Computed values

## bcc Fe, (100) face
r²SCAN+rVV10 results
work function: 3.8 eV
experiment: work function = 4.68 eV (bcc, single crystal, (100) face)